{"formula": "tetragonal Cu6TaVTe8", "sg": "P-4m2, No. 115", "xc": "AK13", "computed smallest direct gap [eV]": 1.117}
{"formula": "tetragonal Au2VSb", "sg": "I4/mcm, No. 140", "xc": "r2SCAN+rVV10", "density [g/cm³]": 12.28, "energy above competing phases [meV/atom]": 262, "cohesive energy [eV/atom]": 3.72, "states at Fermi level [per eV per atom]": 0.63}
{"formula": "tetragonal RuRh2Zn", "sg": "I-4m2, No. 119", "xc": "SevenNet-0 (machine-learned potential)", "elastic constant C11 [GPa]": 221.2, "elastic constant C12 [GPa]": 239.4, "elastic constant C13 [GPa]": 191.2, "elastic constant C33 [GPa]": 241.9, "elastic constant C44 [GPa]": 24.50}
{"formula": "tetragonal Au4Cu", "sg": "I4/mmm, No. 139", "case": "neutral Au-site vacancy (V_Au) (next to 12 Au), 25-atom cell", "xc": "r2SCAN+SOC", "density of states within about 0.4 eV of the Fermi level [states/eV per atom]": 0.268}
{"formula": "BaTi2O5(10-1) on GaAs(110)", "xc": "r2SCAN+rVV10", "work of separation [J/m²]": 0.970, "shortest distance across [Å]": 1.94, "interface dipole [eV]": -0.588}
{"formula": "monoclinic MnCmTeO6", "sg": "C2/c, No. 15", "xc": "r2SCAN+U", "volume [Å³/atom]": 13}
{"formula": "tetragonal MgCoZn2", "sg": "I4/mmm, No. 139", "xc": "r2SCAN meta-GGA", "field gradient Vzz (Mg) [×10²¹ V/m²]": 1.46, "field gradient's asymmetry (Mg)": 0.00, "quadrupole coupling size (Mg) [MHz]": 7.03, "highest NQR line (Mg) [MHz]": 2.11, "field gradient Vzz (Co) [×10²¹ V/m²]": -4.65, "field gradient's asymmetry (Co)": 0.00}
{"formula": "Li3PaI7", "sg": "Cm", "xc": "HSE06 hybrid DFT", "computed band gap [eV]": 3.2}
{"formula": "orthorhombic YbB2O4", "sg": "Pbcn, No. 60", "case": "at 300 K", "xc": "r2SCAN meta-GGA", "lattice thermal conductivity within one 100 nm grain (a) [W/(m K)]": 1.5, "lattice thermal conductivity within one 100 nm grain (b) [W/(m K)]": 7.6, "lattice thermal conductivity within one 100 nm grain (c) [W/(m K)]": 1.1}
{"formula": "monoclinic LaRuSn2", "sg": "P2_1/m, No. 11", "xc": "r2SCAN meta-GGA", "states at the Fermi level [per eV per atom]": 0.34}
{"formula": "triclinic Tb6RhBr10", "sg": "P-1, No. 2", "xc": "r2SCAN+rVV10", "mean electron mass [m_e]": 6.00}
{"formula": "Mg7ZnSn4", "sg": "P-43m", "xc": "SevenNet-0 (machine-learned potential)", "lowest optical phonon at the zone centre (negative if imaginary) [cm⁻¹]": 44.88}